Calculated properties

Within SevenNet-l3i5 (machine-learned potential), CuPt3Y2 in P63/mmc is found to have a unit cell volume of 222.7 Å³ and a number of formula units Z of 2.

AgCu5 in Amm2 was studied in EAM (force field), where its unit cell volume (12 atoms) equals 154.4 Å³ and its volume per atom equals 12.87 Å³.

Cu2GeSe4Zn in Fmm2 was studied in MACE-MPA-0 (machine-learned potential), where its cell volume V equals 723.0 Å³ and its number of formula units Z equals 4.

Within r2SCAN, RuTa2Zr in P4mm is found to have a volume of the conventional unit cell (4 atoms) of 71.10 Å³ and a volume per atom of 17.78 Å³.

Within r2SCAN, H8K2Mg3 in C2/m is found to have a volume of the unit cell (Z = 2) of 376.2 Å³.

As5Ga2In4P in Cm was studied in MACE-MPA-0 (machine-learned potential), where its conventional cell volume equals 651.0 Å³, its number of atoms in the cell equals 24 and its volume per atom equals 27.12 Å³.

HfZrO4 in P-4m2 was studied in MACE-MPA-0+D3(BJ) (machine-learned potential), where its unit cell volume (6 atoms) equals 67.85 Å³.

ZrPtS2Se2 in C2/m was studied in PBE+D3(BJ), where its volume of the conventional unit cell equals 251.7 Å³ and its number of formula units Z equals 2.

B96CO15 in R3m was studied in r2SCAN, where its cell volume V (hexagonal axes) equals 2463 Å³ and its number of formula units Z equals 3.

Within rev-vdW-DF2, Ba2GaTe5Y in Cmc21 is found to have a cell volume V (36 atoms) of 1265 Å³ and a volume per atom of 35.14 Å³.

CdSb2Se2S2 in Pnma was studied in r2SCAN+D4, where its unit cell volume (Z = 4) equals 715.7 Å³.

AlCeCo in Pnma was studied in r2SCAN, where its unit cell volume equals 219.1 Å³, its number of formula units Z equals 4 and its volume per atom equals 18.26 Å³.

C2CrTi in R3m was studied in r2SCAN+rVV10, where its volume of the unit cell (hexagonal axes) equals 110.6 Å³, its number of atoms in the cell equals 12 and its volume per atom equals 9.218 Å³.

Within PBEsol, BHf4N3 in Pm-3m is found to have a volume of the conventional unit cell (8 atoms) of 95.06 Å³.

CdMg4Te5 in R3m was studied in r2SCAN, where its unit cell volume (hexagonal axes) equals 1021 Å³, its number of formula units Z equals 3 and its volume per atom equals 34.03 Å³.

Within PBE, AlGa2InO6 in P-3m1 is found to have a volume of the conventional unit cell of 110.3 Å³ and a number of formula units Z of 1.

Within r2SCAN, Al7Zr6 in R-3m is found to have a volume of the unit cell (hexagonal axes) of 731.6 Å³, a number of atoms in the cell of 39 and a volume per atom of 18.76 Å³.

Within OFR2, Pd2ReTi3 in P4/mmm is found to have a cell volume V of 91.23 Å³ and a number of atoms in the cell of 6.

BCMn4 in I422 was studied in r2SCAN, where its unit cell volume equals 100.7 Å³, its number of atoms in the cell equals 12 and its volume per atom equals 8.395 Å³.

Ag4Cu3Pd3 in Cmmm was studied in PBEsol, where its volume of the unit cell (20 atoms) equals 289.4 Å³.

Cs2CaH2Cl2 in P4/mmm was studied in PBE+D3(BJ), where its cell volume equals 212.0 Å³ and its number of formula units Z equals 1.

Within HISS, MgCrMn2B4 in Pmmm is found to have a unit cell volume (Z = 1) of 70.40 Å³.

Re3Ru5 in Pmm2 was studied in LDA, where its cell volume V equals 109.0 Å³ and its number of formula units Z equals 1.

AlAs4BGaIn in Pm was studied in PBEsol, where its unit cell volume equals 171.8 Å³, its number of formula units Z equals 1 and its volume per atom equals 21.48 Å³.

Within HSE06, K2PbUO6 in Fm-3m is found to have a unit cell volume of 601.2 Å³ and a number of formula units Z of 4.

NTaZr3 in Pm-3m was studied in r2SCAN+SOC, where its unit cell volume (Z = 1) equals 90.66 Å³.

Within SevenNet-0 (machine-learned potential), Cl6GeSr in Fm-3m is found to have a unit cell volume (Z = 4) of 1147 Å³.

Within Hartree-Fock, CsLiNaS4Ta in I-4 is found to have a cell volume V (Z = 2) of 497.8 Å³ and a volume per atom of 31.11 Å³.

Within r2SCAN, O4SnTi in Pca21 is found to have a conventional cell volume of 280.6 Å³ and a number of formula units Z of 4.

Within r2SCAN, Hf3Rh2Ti in P4mm is found to have a unit cell volume of 106.6 Å³ and a number of atoms in the cell of 6.

Within LAK, GeSb2Te4 in I-4m2 is found to have a unit cell volume of 475.4 Å³ and a number of atoms in the cell of 14.

Within PET-MAD-S 1.6 (machine-learned potential), AgF4Li3Pb4Te4 in I-42m is found to have a volume of the unit cell of 712.0 Å³ and a number of atoms in the cell of 32.